Task: estimate the r2SCAN meta-GGA result for Cu2CdSiS4 (space group Pmn21).
Answer: me* 0.24 m0

Task: estimate the GGA-PBEsol result for NaMg2InSe4 (space group I-42m, no. 121).
Answer: me* 0.20 m0

Q: What does r2SCAN+U+rVV10 give for RbBiMn2Cl8 (space group P-1)?
A: The me* is 2.30 m0.

Q: What does r2SCAN+U+rVV10 give for AuTiF6 (space group C2/m, no. 12)?
A: The me* is 17.00 m0.

Q: What does r2SCAN+D3(BJ) give for Na2PtI2Br4 (space group P-1, no. 2)?
A: The me* is 1.24 m0.

Task: estimate the r2SCAN+rVV10 result for KLiIBr (space group P3m1, no. 156).
Answer: me* 0.38 m0

Task: estimate the rev-vdW-DF2 result for CaLi2S2 (space group P-3m1, no. 164).
Answer: me* 0.71 m0

Task: estimate the r2SCAN meta-GGA result for Mg2Zn2S3Te (space group P3m1, no. 156).
Answer: me* 0.21 m0

Q: What does r2SCAN+U+rVV10 give for CsYCoBr6 (space group C2, no. 5)?
A: The me* is 36.00 m0.

Task: estimate the r2SCAN+rVV10 result for C5H3N3OS (space group C2/c, no. 15).
Answer: me* 1.90 m0

Task: estimate the GGA-PBEsol result for Fr2CdTe2 (space group Ibam).
Answer: me* 0.19 m0

Task: estimate the r2SCAN+rVV10 result for K3Pu3TeS8 (space group R-3m, no. 166).
Answer: me* 10.00 m0

Q: What does r2SCAN meta-GGA give for Sr2TaN3 (space group C2/c, no. 15)?
A: The me* is 1.70 m0.

Q: What does r2SCAN+rVV10 give for FrCrP2S7 (space group C2, no. 5)?
A: The me* is 5.80 m0.

Q: What does r2SCAN meta-GGA give for Y2Si2S7 (space group C2/m)?
A: The me* is 0.44 m0.

Q: What does r2SCAN+rVV10 give for Cd2SnCl8 (space group I-42m, no. 121)?
A: The me* is 0.59 m0.

Q: What does r2SCAN meta-GGA give for LiMg4V3O12 (space group I-42d, no. 122)?
A: The me* is 12.00 m0.

Q: What does r2SCAN meta-GGA give for BiRuO4 (space group C2/c)?
A: The me* is 1.10 m0.

Q: What does r2SCAN meta-GGA give for Rb2C3O3N3H (space group Cmcm, no. 63)?
A: The me* is 3.30 m0.

Q: What does r2SCAN+U give for LaCrIrO6 (space group P-31c, no. 163)?
A: The me* is 5.40 m0.

Task: estimate the HSE06 hybrid DFT result for Cs4RbAuO2S (space group P4/mmm, no. 123).
Answer: me* 0.89 m0

Q: What does r2SCAN+U give for ZnMoF5 (space group P2_1/c, no. 14)?
A: The me* is 0.60 m0.

Q: What does GGA-PBEsol give for Ge4SSe2Te (space group R3m) (remark: doubtful: it relaxed to a cell whose proportions differ from the given one's by over 8%)?
A: The me* is 0.14 m0.

Q: What does r2SCAN+U give for Ra2NiWO6 (space group Fm-3m, no. 225)?
A: The me* is 2.00 m0.

Task: estimate the r2SCAN+rVV10 result for C4H3BF2LiNO4 (space group Pnma, no. 62).
Answer: me* 19.00 m0

Task: estimate the HSE06 hybrid DFT result for KSeO2Br (space group P21/m).
Answer: me* 0.55 m0

Task: estimate the r2SCAN meta-GGA result for In2PaVO8 (space group Cmmm, no. 65).
Answer: me* 2.10 m0

Q: What does r2SCAN+U give for SrMn(BO3)2 (space group R-3, no. 148)?
A: The me* is 5.90 m0.

Task: estimate the r2SCAN+rVV10 result for Cs2CeAg2S4 (space group C2/m, no. 12).
Answer: me* 23.00 m0

Task: estimate the r2SCAN+rVV10 result for TlCeTeS (space group R3m, no. 160).
Answer: me* 17.00 m0

Task: estimate the SCAN result for Au2SiSe3 (space group Cmc2_1, no. 36) (using the Ag2SiSe3 cell parameters).
Answer: me* 0.38 m0

Task: estimate the r2SCAN meta-GGA result for LuScO3 (space group P63/mmc).
Answer: me* 0.89 m0